Calculations on Cl6 In1 Li2 Rb1 in R-3 with r²SCAN+rVV10 shifted to the HSE06 gap yield a static index of refraction (electronic only) of 1.64, an ε∞ of 2.70, a real part of the complex refractive index at 589 nm of 1.66, a birefringence in the long-wavelength limit of 0.010, a birefringence at 589 nm of 0.012 and an Abbe no. of 42.
Calculations on CuCdCl4·4H2O in P-1 with r²SCAN+rVV10 shifted to the HSE06 gap yield a static index of refraction (electronic only) of 1.69, an ε∞ of 2.87, a real part of the complex refractive index at 589 nm of 1.72, a birefringence in the long-wavelength limit of 0.124, a birefringence at 589 nm of 0.142 and an Abbe no. of 38.
Calculations on sarcopside ferrous phosphate with r²SCAN+U shifted to the HSE06 gap yield a static index of refraction (electronic only) of 1.74, an ε∞ of 3.02, a real part of the complex refractive index at 589 nm of 1.76, a birefringence in the long-wavelength limit of 0.034, a birefringence at 589 nm of 0.035 and an Abbe no. of 48. As measured, it has a refractive index of 1.73 (sarcopside, at 589 nm, greatest principal value, natural mineral).
Calculations on Cr1 K3 Sc2 Se6 in C2/m with r²SCAN+rVV10 shifted to the HSE06 gap yield a static index of refraction (electronic only) of 2.51, an ε∞ of 6.30, a real part of the complex refractive index at 589 nm of 2.92, a birefringence in the long-wavelength limit of 0.236, a birefringence at 589 nm of 0.541 and a photon energy hν at the 1 per micron onset of direct absorption of 2.17 eV.
With r²SCAN shifted to the HSE06 gap, we obtain for Cr1 S6 Ti2 Tl2 in P-1 a static index of refraction (electronic only) of 3.08, an ε∞ of 9.49, a real part of the complex refractive index at 589 nm of 2.92, a birefringence in the long-wavelength limit of 0.335, a birefringence at 589 nm of 1.580 and a photon energy hν at the 1 per micron onset of direct absorption of 1.16 eV.
Calculations on Co1 S4 Ta1 in Pmn21 with r²SCAN+rVV10 shifted to the HSE06 gap yield a static index of refraction (electronic only) of 4.02, an ε∞ of 16.2, a real part of the complex refractive index at 589 nm of 4.07, a birefringence in the long-wavelength limit of 1.714, a birefringence at 589 nm of 1.619 and a photon energy hν at the 1 per micron onset of direct absorption of 0.51 eV.
With r²SCAN shifted to the HSE06 gap, we obtain for cadmium thiogermanate in Cc a static index of refraction (electronic only) of 2.34, an ε∞ of 5.48, a real part of the complex refractive index at 589 nm of 2.48, a birefringence in the long-wavelength limit of 0.018, a birefringence at 589 nm of 0.020 and a photon energy hν at the 1 per micron onset of direct absorption of 2.61 eV.
Calculations on Ba2SiP4-oP56 with r²SCAN+rVV10 shifted to the HSE06 gap yield a static index of refraction (electronic only) of 2.91, an ε∞ of 8.49, a real part of the complex refractive index at 589 nm of 3.58, a birefringence in the long-wavelength limit of 0.240, a birefringence at 589 nm of 0.675 and a photon energy hν at the 1 per micron onset of direct absorption of 2.04 eV.